{"compound": "BaPdCuSi", "space_group": "R3m, no. 160", "method": "DFT-r2SCAN", "mean Bader charge (Ba) [e]": 1.23, "mean Bader charge (Pd) [e]": -0.89, "mean Bader charge (Cu) [e]": -0.19, "mean Bader charge (Si) [e]": -0.15}
{"compound": "vertical WSi2N4/PtS2 heterostructure of monolayers", "method": "r2SCAN+rVV10 with HSE06 band edges", "remark": "this method failed a lab check: barrier for holes", "hole barrier from the lower sheet into the upper [eV]": -1.196}
{"compound": "LaRhP", "space_group": "I41md", "system": "(001) surface, ending in La over P and, on the other side, ending in Rh over P", "method": "DFT-r2SCAN", "mean surface energy [J/m²]": 1.47, "mean tensile surface stress averaged over directions [N/m]": 0.6}
{"compound": "BaCdLa2O5", "space_group": "Immm", "method": "r2SCAN+D3(BJ)-ATM", "lowest optical phonon at the zone centre (negative if imaginary) [cm⁻¹]": -150.5, "mean electronic relative permittivity": 4.383, "long-wavelength refractive index (mean over directions)": 2.094}